Within hybrid DFT (HSE06), NbRuSr$_{2}$O$_{6}$ in I4/m, No. 87 is found to have a calculated band gap of 0.18 eV.